Computed values

Crystal & Symmetry & System & Functional & Remark & Result \\
\hline
NbWRuC & No. 187 & - & GGA-PBEsol & - & compression modulus 291 GPa \\
Sr(OH)$_{2}$ & No. 62 & - & r²SCAN & - & vibrational Helmholtz free energy at 50 K 149 meV atom⁻¹; vibrational Helmholtz free energy at 100 K 147 meV atom⁻¹; vibrational Helmholtz free energy at 200 K 138 meV atom⁻¹; vibrational Helmholtz free energy at 298 K 123 meV atom⁻¹; vibrational Helmholtz free energy at 600 K 43 meV atom⁻¹; vibrational Helmholtz free energy at 1000 K -110 meV atom⁻¹ \\
Sc$_{8}$C$_{3}$O$_{3}$N & No. 166 & - & r²SCAN & - & 3d-projected local density of states at the Fermi level per eV per scandium atom 0.32; 2p-projected local density of states at the Fermi level per eV per carbon atom 0.047; 2p-projected local density of states at the Fermi level per eV per oxygen atom 0.025; 2p-projected local density of states at the Fermi level per eV per nitrogen atom 0.005 \\
BaCuPu$_{2}$N$_{4}$ & No. 63 & - & r²SCAN & - & EFG tensor eigenvalue V$_{zz}$ for Ba 10.1 ×10²¹ V/m²; EFG asymmetry parameter η at the Ba site 0.76; abs(C$_{Q}$) for Ba 57.4 MHz; highest nuclear quadrupole resonance frequency of barium 31.3 MHz; EFG tensor eigenvalue V$_{zz}$ for Cu 1.14 ×10²¹ V/m²; EFG asymmetry parameter η at the Cu site 0.89 \\
BaCa$_{2}$O$_{3}$ & No. 164 & - & r²SCAN & - & Pugh's ductility index (B/G) 1.67; speed of longitudinal sound waves 6.19 km s⁻¹; transverse sound velocity 3.57 km s⁻¹; mean sound speed 3.96 km s⁻¹; Debye temperature (Θ$_{D}$) 468 K; glass limit of κ$_{lat}$ 1.2 W m-1 K-1 \\
Fe$_{3}$Ge & No. 221 & -2% uniaxial strain along [001] & PBEsol+DMFT & - & maximum dynamically screened moment of a d shell in the paramagnetic state 1.683 μB; max. instantaneous d moment 2.249 μB \\
Au$_{5}$Zn$_{3}$ & No. 123 & - & PET-OMat-S (machine-learned potential) & - & mean atomic volume 16.7 Å³/atom \\
film of crystalline Nb on a-HfO$_{2}$, with 4.5 O/nm² at the interface & - & - & r²SCAN & a learned potential made the glass; this method failed its lab check & effective work function (EWF) 3.972 eV \\
TlAcF$_{4}$ & No. 141 & - & r²SCAN & - & avg. Bader charge (Tl) 0.88 e; avg. Bader charge (Ac) 2.49 e; avg. Bader charge (F) -0.84 e \\
Cs2MgU2Se6 & C2/m & - & r2SCAN+rVV10 & - & 5p orbital population per Cs atom (occupied states) 6.0; occupied Cs 5p band centre relative to E$_{F}$ -9.40 eV; 6d orbital population per U atom (occupied states) 2.4; 5f orbital population per U atom (occupied states) 2.9; occupied U 5f band centre relative to E$_{F}$ -1.06 eV; 4p orbital population per Se atom (occupied states) 4.7 \\
KB$_{3}$S$_{5}$ & No. 1 & -2.4% uniaxial strain along [010] & GGA-PBEsol & - & lowest zone-centre optic mode frequency (negative when imaginary) 68.56 cm^-1 \\
Ba$_{3}$HfS$_{5}$ & No. 140 & - & HSE & - & ion-clamped dielectric constant 4.93; refractive index n 2.22; Δn 0.033; reflectivity below the band gap 0.144; electronic contribution to the polarizability 34.6 Å³ per formula unit \\